Compound; Space group; System; Method; Remark; Result
CaAgO2; Cmme; -; DFT (r2SCAN); -; "bare plasma frequency ω_pl 2.81 eV; square root of the mean-square Fermi velocity 4.65 ×10⁵ m/s; figure of merit ρ_0λ 31.1 ×10⁻¹⁶ Ω m²; lowest plasma frequency ω_p 1.23 eV; maximum plasma energy ħω_p 4.43 eV; figure of merit ρλ along the optimal transport axis 13.2 ×10⁻¹⁶ Ω m²"
CoSb₃; No. 204; -; vdW-DF3-opt2; -; "second-order elastic constant C33 190 GPa; second-order elastic constant C44 50.7 GPa; second-order elastic constant C66 50.7 GPa"
Ge₂Se₃; No. 166; T = 300 K; r2SCAN+rVV10; -; "Λ_median of heat-carrying phonons 9.4 nm; median group velocity of heat-carrying phonons 2.0 km s⁻¹; median lifetime of heat-carrying phonons 4.5 ps"
Pb2Si2CGe3; Cmm2; -; MS-B86bl; -; density of electronic states g(E) within roughly 0.2 eV on either side of the Fermi level 0.346 states/eV per atom
LaNiPO; No. 129; -; DFT (r2SCAN); -; "mean Bader charge on lanthanum atoms 2.00 e; mean Bader charge on nickel atoms 0.10 e; mean Bader charge on phosphorus atoms -0.76 e; mean Bader charge on oxygen atoms -1.34 e"
ScV2O4; I41/amd; -; r2SCAN+U; -; "interband absorption onset energy 2.73 eV; α_s (opaque sample) 83 %; daylight transmittance of a 10 nm film 93 %; width of the hyperbolic frequency range 0.53 eV; average imaginary part of the interband relative permittivity (800–2500 nm) 0.18"
BaSrIrSi; No. 160; -; r2SCAN+rVV10; -; calculated bandgap energy 0.00 eV
MgAsSe₃; No. 12; -; r2SCAN+rVV10; -; "volumetric mass density 4.44 g/cm³; decomposition energy ΔE_d (compound minus competing phases) 55 meV atom⁻¹; E_coh per atom 3.21 eV per atom"
AgAu₆Zn₆; No. 191; -; DFT (r2SCAN); -; "silver 4d density of states at the Fermi energy per eV per silver atom 0.047; gold 5d density of states at the Fermi energy per eV per gold atom 0.060; zinc 3d density of states at the Fermi energy per eV per zinc atom 0.007"
Co₄Ni₄Pt; No. 139; double counting: fixed, bands: r2scan, kelvin: 600; r2SCAN+DMFT at 600 K with a fixed double counting, paramagnetic; -; "charge gap of the paramagnetic DMFT solution 0.0 eV; maximum persistent local magnetic moment along one axis in the paramagnetic state (DMFT) 0.93 μ_B; highest DMFT-calculated instantaneous local moment along the quantization axis 1.63 μ_B"
C₁₅H₁₁AgCl₃N₅O₃; No. 2; -; r2SCAN+rVV10; -; "single-crystal elastic constant C11 19.6 GPa; single-crystal elastic constant C12 15.2 GPa; single-crystal elastic constant C13 21.1 GPa; single-crystal elastic constant C22 42.8 GPa; single-crystal elastic constant C23 20.4 GPa; single-crystal elastic constant C33 47.8 GPa"
Hf (0001) deposited on BaMg₂Sb₂ (0001); -; -; r2SCAN+rVV10; this method failed a lab check: work of separation; work of separation W_sep 1.70 J m-2